Simulation summary

crystal	symmetry	case	method	result
TiNb3C4	No. 65	-	anisotropic Eliashberg theory in r2SCAN	Tc within anisotropic Migdal-Eliashberg theory at the r2SCAN level 11.3 K
RuAu3P3	P21/m	-	r2SCAN+rVV10	cell volume per atom 16.4 Å3/atom
MnCrS4	No. 164	2/2 SL	HLE17	total magnetic moment per atom 0.83 Bohr magnetons per atom
Ba3Ni3As4	P-62m	-	r2SCAN	cell volume per atom 26.1 Å3/atom
InZrAg	No. 194	-	LDA	formation energy per atom -0.28 eV atom⁻¹
AlN (10-10)/SrCaSi (100) stack	-	-	r2SCAN+rVV10	work per unit area to separate the interface into two free surfaces 1.69 J m⁻²; shortest interfacial contact distance 2.38 Å; interface dipole 1.26 eV
Sr2NbN3	C2/c	P substituting for N (site 3 of 4), 1 in 12	TASK	calculated maximum bandgap in the neighbourhood of the Fermi energy 2.936 eV; calculated energy gap between occupied and unoccupied states 2.936 eV
CuP4S3I	Cmce	-	r2SCAN+rVV10	formation energy relative to the convex hull 12 meV per atom; crystal binding energy relative to isolated atoms 3.43 eV atom⁻¹; mass per unit volume 3.14 g/cm^3; formation energy per atom including spin-orbit coupling -0.205 eV atom⁻¹